First-principles data

Compound; Symmetry; System; Functional; Result
orthorhombic NiTiSi; No. 62; -; r2SCAN; ΔEf -0.87 eV/atom
trigonal HgMgSe2; No. 156; -; HSE06 with spin–orbit coupling; "intrinsic electrical conductivity divided by the relaxation time at 600 K 0.00015 ×10¹⁸ per Ω m s; intrinsic electrical conductivity divided by the relaxation time at 900 K 0.0081 ×10¹⁸ per Ω m s"
monoclinic La6CN2F3; No. 12; -; r2SCAN; "real permittivity ε′ at 633 nm -2.9; ε″(633 nm) 4.1"
orthorhombic Zn3Ag4Y2; No. 69; -; r2SCAN; "avg. Bader charge (Y) 1.66 e; avg. Bader charge (Ag) -0.59 e; avg. Bader charge (Zn) -0.32 e"
orthorhombic Ga2Ca2O5; No. 46; +2.4% uniaxial strain along [010]; PBEsol; "median energy of optical excitations 8.590 eV; elastic strain energy 3.505 meV per atom; longitudinal stress in uniaxial tension (+) or compression (−) 4.070 GPa"
rhombohedral UPr3K3S8; No. 166; -; r2SCAN+rVV10; "distance to the convex hull 34 meV per atom; crystallographic density Dx 3.89 g/cc"
hexagonal AlCo3Hf2; No. 194; -; r2SCAN; volume 13.9 Å³/atom
trigonal InGa2As3; No. 156; -; PET-OMat-S (machine-learned potential); "κl,avg (300 K) 14.38 W/(m K); in-plane (⊥ c) lattice thermal conductivity at 300 K 15.31 W/(m K); lattice thermal conductivity κL along c at 300 K 12.53 W/(m K); orientation-averaged phonon thermal conductivity at 300 K for isotopically pure material 14.50 W/(m K)"